DFT results

CeB6 (Pm-3m) by revPBE+D3 → unit cell volume 67.69 Å³, number of atoms in the cell 7
WPd6Ga (P4/mmm) by r2SCAN-L → unit cell volume 120.5 Å³, number of atoms in the cell 8